HSE06 hybrid DFT predicts that chalcopyrite copper indium diselenide in No. 122 has a conventional cell volume of 398.1 Å³ and a number of atoms in the cell of 16. r2SCAN meta-GGA gives HfTa$_2$GeC$_2$ in No. 194 a volume of the conventional unit cell of 162.5 Å³, a number of atoms in the cell of 12 and a volume per atom of 13.54 Å³. r2SCAN+rVV10 predicts that BaPbCl$_4$ in No. 11 has a unit-cell volume of 327.5 Å³ and a number of atoms in the cell of 12. r2SCAN+rVV10 gives NiAg$_2$Sn$_3$ in No. 194 a unit-cell volume (Z = 2) of 245.5 Å³. PET-MAD-S 1.6 (machine-learned potential) predicts that titanium (Ti) in No. 191 has a conventional cell volume of 51.37 Å³, a number of atoms in the cell of 3 and a volume per atom of 17.12 Å³. r2SCAN+rVV10 predicts that Li4Ge5O12 in P-1 has a volume of the conventional unit cell of 409.1 Å³ and a number of atoms in the cell of 42. r2SCAN meta-GGA predicts that Li$_4$CuO$_3$ in No. 9 has a cell volume V (32 atoms) of 310.4 Å³. r2SCAN meta-GGA gives In$_3$AsSb$_2$ in No. 119 a volume of the unit cell (12 atoms) of 395.0 Å³ and a volume per atom of 32.92 Å³. r2SCAN+rVV10 predicts that tetragonal Tl4USe5 in I4/m has a volume of the conventional unit cell (20 atoms) of 587.8 Å³. HSE06 hybrid DFT gives RhSb in P213 a conventional cell volume of 145.3 Å³ and a number of atoms in the cell of 8. DFT (PBE) gives InAgO in No. 111 a cell volume V (12 atoms) of 252.8 Å³ and a volume per atom of 21.07 Å³. r2SCAN+rVV10 gives silicon tetraboride (SiB$_4$) in No. 36 a cell volume of 565.2 Å³, a number of formula units Z of 12 and a volume per atom of 9.420 Å³. r2SCAN+U+rVV10 gives CrICl$_2$ in No. 12 a conventional cell volume (16 atoms) of 422.9 Å³. r2SCAN-L predicts that Ca$_2$NiPtGa in No. 8 has a cell volume (10 atoms) of 202.1 Å³. DFT (PBE) predicts that BeZnS$_2$ in No. 156 has a volume of the conventional unit cell of 69.26 Å³ and a number of formula units Z of 1. r2SCAN meta-GGA predicts that Ba$_5$In$_2$Al$_3$Sn in No. 187 has a unit cell volume (11 atoms) of 373.5 Å³. r2SCAN meta-GGA gives YFe$_2$Al in No. 51 a unit-cell volume (8 atoms) of 138.8 Å³. DFT (PBEsol) predicts that nickel monosilicide (NiSi) in No. 12 has a unit cell volume (8 atoms) of 94.75 Å³. PET-OMat-S (machine-learned potential) gives Hg2Ga in P-62m a volume of the unit cell of 222.3 Å³ and a number of formula units Z of 3. r2SCAN meta-GGA predicts that InGaAl5P7 in R3m has a volume of the unit cell (hexagonal axes, Z = 3) of 890.7 Å³. r2SCAN meta-GGA gives Hf$_2$RhZn in No. 123 a unit cell volume (Z = 1) of 69.84 Å³. r2SCAN+U predicts that Hf$_3$V$_4$O$_{16}$ in No. 2 has a unit cell volume of 508.8 Å³ and a number of atoms in the cell of 46. r2SCAN meta-GGA predicts that Ba2SrWO6 in I4/m has a conventional cell volume (Z = 2) of 316.2 Å³. HSE06 hybrid DFT gives Pt$_2$RhAl in No. 123 a unit-cell volume of 56.81 Å³, a number of atoms in the cell of 4 and a volume per atom of 14.20 Å³. r2SCAN meta-GGA predicts that SrLaPdAg in No. 38 has a cell volume V of 224.9 Å³ and a number of formula units Z of 2. DFT (PBE) predicts that Zr$_7$Ta$_5$Si$_6$ in No. 115 has a cell volume V (Z = 1) of 333.0 Å³. PET-OMAD-S (machine-learned potential) predicts that Ta$_6$CN$_2$ in No. 149 has a cell volume (Z = 1) of 119.2 Å³ and a volume per atom of 13.25 Å³. DFT-LDA gives platinum disulfide (PtS$_2$) in No. 164 a unit-cell volume of 50.08 Å³, a number of atoms in the cell of 3 and a volume per atom of 16.69 Å³. r2SCAN meta-GGA predicts that RaWF$_6$ in No. 166 has a unit cell volume (hexagonal axes, Z = 3) of 376.4 Å³. r2SCAN meta-GGA predicts that Ca$_3$Au$_8$ in No. 229 has a unit cell volume of 986.5 Å³ and a number of atoms in the cell of 44. r2SCAN meta-GGA gives Sc$_2$Mg$_2$Ni in No. 139 a volume of the conventional unit cell (10 atoms) of 201.0 Å³. DFT-LDA gives SnGe$_5$ in No. 156 a unit cell volume (Z = 1) of 142.0 Å³.